At the r2SCAN+rVV10+SOC level, TlCaSCl (R3m, no. 160) shows a unit cell volume (hexagonal axes) of 329.3 Å³, a number of atoms in the cell of 12 and a volume per atom of 27.44 Å³. At the r2SCAN level, Pb4STe3 (P-1, no. 2) shows a conventional cell volume (8 atoms) of 261.1 Å³.